CsNO3 (R3m), F on O's site / the study of a defect in HSE06 (with r2SCAN+rVV10's lattice and size correction) / E_C − E_D of the dopant (HSE06) 3.93 eV / defect acceptor ionization energy E_A − E_V calculated with HSE06 2.30 eV / min(E_T − E_V, E_C − E_T) for the deepest defect level in HSE06 2.30 eV